r2SCAN gives GaAlSe3 in R-3 a cell volume (hexagonal axes, 30 atoms) of 631.5 Å³.
r2SCAN+D3(BJ) gives Pt2S2Se4Sn in C2/m a volume of the conventional unit cell of 396.9 Å³ and a number of atoms in the cell of 18.
PBE gives Cs2S4TlV in I-42m a unit cell volume of 543.8 Å³ and a number of atoms in the cell of 16.
Stillinger-Weber (force field) predicts that S3Se2Zn5 in R3m has a cell volume (hexagonal axes) of 630.5 Å³, a number of formula units Z of 3 and a volume per atom of 21.02 Å³.
r2SCAN gives ordered Sn0.25Si0.75 in P-4m2 a volume of the conventional unit cell (4 atoms) of 93.71 Å³.
r2SCAN predicts that S4SnTi in P2221 has a unit cell volume (Z = 2) of 325.5 Å³ and a volume per atom of 27.13 Å³.
r2SCAN predicts that Ga8Yb3 in Immm has a unit cell volume of 444.4 Å³ and a number of formula units Z of 2.
LAK predicts that calcite-type BInO3 in R-3c has a cell volume (hexagonal axes) of 322.1 Å³ and a number of atoms in the cell of 30.
r2SCAN predicts that Ag2La in Cmcm has a cell volume V of 279.4 Å³ and a number of atoms in the cell of 12.
PBE gives InTi in Pm-3m a conventional cell volume of 38.83 Å³, a number of atoms in the cell of 2 and a volume per atom of 19.41 Å³.
SCAN+rVV10 gives Y2Pt2In in Immm a unit-cell volume (Z = 2) of 213.7 Å³.
r2SCAN gives CsLaRu4As4 in P4/mmm a cell volume V (10 atoms) of 219.7 Å³.
OFR2 predicts that rock-salt SrSe in Fm-3m has a unit cell volume of 238.6 Å³, a number of atoms in the cell of 8 and a volume per atom of 29.82 Å³.
r2SCAN gives InSc2Zn2 in Cmmm a volume of the unit cell of 192.0 Å³ and a number of atoms in the cell of 10.
PET-MAD-S 1.6 (machine-learned potential) predicts that C7GeSi6Sn2 in P3m1 has a cell volume of 204.9 Å³, a number of atoms in the cell of 16 and a volume per atom of 12.80 Å³.
r2SCAN+D3(BJ) predicts that YAgSeTe in C2/m has a conventional cell volume (16 atoms) of 428.4 Å³.
r2SCAN predicts that Mn in P63/mmc has a conventional cell volume of 62.63 Å³, a number of atoms in the cell of 6 and a volume per atom of 10.44 Å³.
r2SCAN gives AsBa2BiCd in Cmc21 a cell volume of 728.1 Å³, a number of formula units Z of 4 and a volume per atom of 36.41 Å³.
r2SCAN+U predicts that Ni2O8Te3 in C2/c has a conventional cell volume of 740.0 Å³ and a number of formula units Z of 4.
r2SCAN+rVV10 gives NaYCd2Te2Se2 in P-3m1 a cell volume (8 atoms) of 241.7 Å³.
r2SCAN+rVV10 gives TiCu3Al2 in P63/mmc a cell volume (12 atoms) of 160.5 Å³.
PET-OMat-S (machine-learned potential) predicts that Hf4ZrN5 in R-3m has a conventional cell volume (hexagonal axes) of 352.6 Å³, a number of atoms in the cell of 30 and a volume per atom of 11.75 Å³.
r2SCAN gives Ti6BAs2 in P-62m a volume of the conventional unit cell (Z = 1) of 133.0 Å³.
r2SCAN+rVV10 predicts that ordered K1.5Na0.5NpS3 in C2/m has a volume of the unit cell (24 atoms) of 625.7 Å³ and a volume per atom of 26.07 Å³.